Simulation summary

C₆H₂₂N₄O₁₆P₄Zn₄ in P1̄ / r²SCAN+rVV10 / second-order elastic constant C45 -0.7 GPa / second-order elastic constant C46 1.4 GPa / second-order elastic constant C56 6.5 GPa
Rb₂Ag₄S₃ in C2/m / r²SCAN / second-order elastic constant C46 -1.4 GPa
La2SiO4(CN2) in P21/c / r²SCAN / second-order elastic constant C11 183 GPa / second-order elastic constant C12 49.7 GPa / second-order elastic constant C13 67.9 GPa / second-order elastic constant C22 186 GPa / second-order elastic constant C23 49.1 GPa / second-order elastic constant C33 161 GPa
C10H12BrNO3S in P21 / r²SCAN+rVV10 / second-order elastic constant C46 2.0 GPa
Rb₆AlSb₃ in P2₁/m / r²SCAN+rVV10 / second-order elastic constant C46 -1.6 GPa
CuVO(SeO₃)₂ in P2₁/c / r²SCAN+rVV10 / second-order elastic constant C46 -5.1 GPa
Ba2CoSi2O7 in P-421m / r²SCAN+U and HSE06 / second-order elastic constant C11 145 GPa / second-order elastic constant C12 76.6 GPa / second-order elastic constant C13 65.2 GPa / second-order elastic constant C33 135 GPa / second-order elastic constant C44 42.6 GPa / second-order elastic constant C66 45.1 GPa
AcAgO₂ in P6₃/mmc / r²SCAN / second-order elastic constant C11 138 GPa / second-order elastic constant C12 60.0 GPa / second-order elastic constant C13 63.7 GPa / second-order elastic constant C33 166 GPa / second-order elastic constant C44 6.7 GPa
Ta₃Sb(PO₄)₆ in R3 / r²SCAN / second-order elastic constant C11 101 GPa / second-order elastic constant C12 38.1 GPa / second-order elastic constant C13 40.1 GPa / second-order elastic constant C33 70.6 GPa / second-order elastic constant C44 47.2 GPa / second-order elastic constant C14 -16.6 GPa
Fe₆CoGe in P4/mmm / r²SCAN / second-order elastic constant C11 286 GPa / second-order elastic constant C12 33.3 GPa / second-order elastic constant C13 155 GPa / second-order elastic constant C33 212 GPa / second-order elastic constant C44 121 GPa / second-order elastic constant C66 38.9 GPa
ScInTe₃ in Cmc2₁ / r²SCAN+rVV10 / second-order elastic constant C44 5.3 GPa / second-order elastic constant C55 20.5 GPa / second-order elastic constant C66 14.0 GPa
Ca₂PdO₃ in Immm / r²SCAN / second-order elastic constant C11 170 GPa / second-order elastic constant C12 30.0 GPa / second-order elastic constant C13 53.3 GPa / second-order elastic constant C22 372 GPa / second-order elastic constant C23 81.3 GPa / second-order elastic constant C33 331 GPa
Y₂Mo₂C₃ in C2/m / r²SCAN / second-order elastic constant C44 103 GPa / second-order elastic constant C55 111 GPa / second-order elastic constant C66 112 GPa / second-order elastic constant C15 22.9 GPa / second-order elastic constant C25 3.1 GPa / second-order elastic constant C35 51.2 GPa
Ta₂Co₃Rh₃ in Pmmm / r²SCAN / second-order elastic constant C44 182 GPa / second-order elastic constant C55 160 GPa / second-order elastic constant C66 153 GPa
YAu4Zn3 in R-3m / r²SCAN / second-order elastic constant C11 181 GPa / second-order elastic constant C12 96.3 GPa / second-order elastic constant C13 87.4 GPa / second-order elastic constant C33 116 GPa / second-order elastic constant C44 25.5 GPa / second-order elastic constant C14 -16.8 GPa
CaSc₂VO₆ in P1 / r²SCAN+U / second-order elastic constant C44 73.9 GPa / second-order elastic constant C55 69.6 GPa / second-order elastic constant C66 76.0 GPa / second-order elastic constant C14 6.3 GPa / second-order elastic constant C15 -14.0 GPa / second-order elastic constant C16 1.3 GPa